Calculated properties

At the r²SCAN level, BaCdP2O7 (barium cadmium pyrophosphate) in P-1 shows a vibrational entropy (50 K) of 23 J/(mol K), a vibrational entropy (100 K) of 70 J/(mol K), a vibrational entropy (200 K) of 154 J/(mol K), a vibrational entropy (298 K) of 221 J/(mol K), a vibrational entropy (600 K) of 372 J/(mol K) and a vibrational entropy (1000 K) of 499 J/(mol K). According to r2SCAN+rVV10, C2H7N4SBr in P-1 has a vibrational entropy (50 K) of 33 J/(mol K), a vibrational entropy (100 K) of 80 J/(mol K), a vibrational entropy (200 K) of 152 J/(mol K), a vibrational entropy (298 K) of 210 J/(mol K), a vibrational entropy (600 K) of 354 J/(mol K) and a vibrational entropy (1000 K) of 491 J/(mol K). At the r²SCAN level, Li4Ba3As4 in Immm shows a vibrational entropy (50 K) of 51 J/(mol K), a vibrational entropy (100 K) of 143 J/(mol K), a vibrational entropy (200 K) of 288 J/(mol K), a vibrational entropy (298 K) of 386 J/(mol K), a vibrational entropy (600 K) of 571 J/(mol K) and a vibrational entropy (1000 K) of 710 J/(mol K). According to r²SCAN, Sr4RhO6 in R-3c has a vibrational entropy (50 K) of 18 J/(mol K), a vibrational entropy (100 K) of 70 J/(mol K), a vibrational entropy (200 K) of 179 J/(mol K), a vibrational entropy (298 K) of 265 J/(mol K), a vibrational entropy (600 K) of 440 J/(mol K) and a vibrational entropy (1000 K) of 576 J/(mol K). According to r²SCAN, LaPdAs in P6_3/mmc has a vibrational entropy (50 K) of 18.9 J/(mol K), a vibrational entropy (100 K) of 51.6 J/(mol K), a vibrational entropy (200 K) of 96.6 J/(mol K), a vibrational entropy (298 K) of 125.1 J/(mol K), a vibrational entropy (600 K) of 176.7 J/(mol K) and a vibrational entropy (1000 K) of 214.5 J/(mol K). According to r2SCAN+U, Ni-diopside (CaNiSi2O6) has a vibrational entropy (50 K) of 5 J/(mol K), a vibrational entropy (100 K) of 29 J/(mol K), a vibrational entropy (200 K) of 93 J/(mol K), a vibrational entropy (298 K) of 152 J/(mol K), a vibrational entropy (600 K) of 289 J/(mol K) and a vibrational entropy (1000 K) of 406 J/(mol K). At the r2SCAN+U level, tavorite iron fluorosulfate (Fe(SO4)F) in C2/c shows a vibrational entropy (50 K) of 7.7 J/(mol K), a vibrational entropy (100 K) of 30.8 J/(mol K), a vibrational entropy (200 K) of 79.8 J/(mol K), a vibrational entropy (298 K) of 121.8 J/(mol K), a vibrational entropy (600 K) of 217.0 J/(mol K) and a vibrational entropy (1000 K) of 298.2 J/(mol K). At the r²SCAN level, ScZr2 in Cmcm shows a vibrational entropy (50 K) of 9.6 J/(mol K), a vibrational entropy (100 K) of 36.0 J/(mol K), a vibrational entropy (200 K) of 78.6 J/(mol K), a vibrational entropy (298 K) of 106.5 J/(mol K), a vibrational entropy (600 K) of 157.5 J/(mol K) and a vibrational entropy (1000 K) of 195.3 J/(mol K). At the r²SCAN level, K2MgH4 in I4/mmm shows a vibrational entropy (50 K) of 9.8 J/(mol K), a vibrational entropy (100 K) of 36.4 J/(mol K), a vibrational entropy (200 K) of 81.2 J/(mol K), a vibrational entropy (298 K) of 118.3 J/(mol K), a vibrational entropy (600 K) of 207.2 J/(mol K) and a vibrational entropy (1000 K) of 287.0 J/(mol K). According to r2SCAN+rVV10, Tl2BeBr4 in P2_1/m has a vibrational entropy (50 K) of 93.8 J/(mol K), a vibrational entropy (100 K) of 177.8 J/(mol K), a vibrational entropy (200 K) of 278.6 J/(mol K), a vibrational entropy (298 K) of 342.3 J/(mol K), a vibrational entropy (600 K) of 459.9 J/(mol K) and a vibrational entropy (1000 K) of 548.1 J/(mol K). At the r2SCAN+U level, NaCo(SO4)F·2H2O in P2_1/m shows a vibrational entropy (50 K) of 20 J/(mol K), a vibrational entropy (100 K) of 66 J/(mol K), a vibrational entropy (200 K) of 155 J/(mol K), a vibrational entropy (298 K) of 230 J/(mol K), a vibrational entropy (600 K) of 399 J/(mol K) and a vibrational entropy (1000 K) of 545 J/(mol K). At the r²SCAN level, KNaPrTaO5 in P4/nmm shows a vibrational entropy (50 K) of 20.7 J/(mol K), a vibrational entropy (100 K) of 65.7 J/(mol K), a vibrational entropy (200 K) of 151.2 J/(mol K), a vibrational entropy (298 K) of 218.7 J/(mol K), a vibrational entropy (600 K) of 357.3 J/(mol K) and a vibrational entropy (1000 K) of 468.0 J/(mol K). At the r2SCAN+rVV10 level, Ba3MnUS6 in R-3c shows a vibrational entropy (50 K) of 46 J/(mol K), a vibrational entropy (100 K) of 139 J/(mol K), a vibrational entropy (200 K) of 287 J/(mol K), a vibrational entropy (298 K) of 388 J/(mol K), a vibrational entropy (600 K) of 573 J/(mol K) and a vibrational entropy (1000 K) of 713 J/(mol K). At the r2SCAN+rVV10 level, Y2ScIn3Se6 in C2/m shows a vibrational entropy (50 K) of 100 J/(mol K), a vibrational entropy (100 K) of 232 J/(mol K), a vibrational entropy (200 K) of 413 J/(mol K), a vibrational entropy (298 K) of 527 J/(mol K), a vibrational entropy (600 K) of 732 J/(mol K) and a vibrational entropy (1000 K) of 884 J/(mol K). At the r²SCAN level, CdAs2O6 (cadmium metaarsenate) in P-31m shows a vibrational entropy (50 K) of 9.0 J/(mol K), a vibrational entropy (100 K) of 34.2 J/(mol K), a vibrational entropy (200 K) of 91.8 J/(mol K), a vibrational entropy (298 K) of 145.8 J/(mol K), a vibrational entropy (600 K) of 273.6 J/(mol K) and a vibrational entropy (1000 K) of 380.7 J/(mol K). According to r²SCAN, Gd2ZrO5 in Cmcm has a vibrational entropy (50 K) of 12.8 J/(mol K), a vibrational entropy (100 K) of 46.4 J/(mol K), a vibrational entropy (200 K) of 117.6 J/(mol K), a vibrational entropy (298 K) of 176.8 J/(mol K), a vibrational entropy (600 K) of 300.0 J/(mol K) and a vibrational entropy (1000 K) of 398.4 J/(mol K). According to r²SCAN, Ca2Pt2Ga in C2/c has a vibrational entropy (50 K) of 24.5 J/(mol K), a vibrational entropy (100 K) of 72.5 J/(mol K), a vibrational entropy (200 K) of 144.5 J/(mol K), a vibrational entropy (298 K) of 191.5 J/(mol K), a vibrational entropy (600 K) of 276.5 J/(mol K) and a vibrational entropy (1000 K) of 340.0 J/(mol K). At the r2SCAN+rVV10 level, I-copper tungsten sulfide (Cu2WS4) shows a vibrational entropy (50 K) of 26.6 J/(mol K), a vibrational entropy (100 K) of 71.4 J/(mol K), a vibrational entropy (200 K) of 150.5 J/(mol K), a vibrational entropy (298 K) of 209.3 J/(mol K), a vibrational entropy (600 K) of 323.4 J/(mol K) and a vibrational entropy (1000 K) of 410.9 J/(mol K). At the r2SCAN+rVV10 level, zinc-blende InP in F-43m shows a vibrational entropy (50 K) of 9.0 J/(mol K), a vibrational entropy (100 K) of 22.8 J/(mol K), a vibrational entropy (200 K) of 46.2 J/(mol K), a vibrational entropy (298 K) of 63.4 J/(mol K), a vibrational entropy (600 K) of 96.2 J/(mol K) and a vibrational entropy (1000 K) of 121.4 J/(mol K). As measured, InP (F-43m) has a standard entropy of 59.8 J/(mol K) (298 K). At the r²SCAN level, Tb3NS3 in Pnma shows a vibrational entropy (50 K) of 23.1 J/(mol K), a vibrational entropy (100 K) of 70.0 J/(mol K), a vibrational entropy (200 K) of 152.6 J/(mol K), a vibrational entropy (298 K) of 211.4 J/(mol K), a vibrational entropy (600 K) of 326.2 J/(mol K) and a vibrational entropy (1000 K) of 413.7 J/(mol K). At the r²SCAN level, CaMn2P2 in P-3m1 shows a vibrational entropy (50 K) of 8.0 J/(mol K), a vibrational entropy (100 K) of 36.5 J/(mol K), a vibrational entropy (200 K) of 95.0 J/(mol K), a vibrational entropy (298 K) of 138.5 J/(mol K), a vibrational entropy (600 K) of 221.5 J/(mol K) and a vibrational entropy (1000 K) of 284.0 J/(mol K). According to r²SCAN, SmZn12 in I4/mmm has a vibrational entropy (50 K) of 61 J/(mol K), a vibrational entropy (100 K) of 188 J/(mol K), a vibrational entropy (200 K) of 377 J/(mol K), a vibrational entropy (298 K) of 499 J/(mol K), a vibrational entropy (600 K) of 722 J/(mol K) and a vibrational entropy (1000 K) of 887 J/(mol K). At the r2SCAN+rVV10 level, Hg3ZrSe2Cl6 in P2_1/c shows a vibrational entropy (50 K) of 106 J/(mol K), a vibrational entropy (100 K) of 226 J/(mol K), a vibrational entropy (200 K) of 395 J/(mol K), a vibrational entropy (298 K) of 506 J/(mol K), a vibrational entropy (600 K) of 710 J/(mol K) and a vibrational entropy (1000 K) of 862 J/(mol K). At the r2SCAN+U level, MgMn5O8 in I-4m2 shows a vibrational entropy (50 K) of 10 J/(mol K), a vibrational entropy (100 K) of 48 J/(mol K), a vibrational entropy (200 K) of 148 J/(mol K), a vibrational entropy (298 K) of 242 J/(mol K), a vibrational entropy (600 K) of 451 J/(mol K) and a vibrational entropy (1000 K) of 622 J/(mol K).